Computed values

According to r²SCAN, LiMgIn (P3m1) has a mean interband contribution to Im ε between 800 and 2500 nm of 29.7, a mean absorption cross section per unit volume of a small sphere in water at wavelengths from 700 to 1350 nm of 4.1 μm² per μm³ and a mean absorption cross section per unit volume of a small sphere in water at wavelengths from 400 to 700 nm of 7.0 μm² per μm³.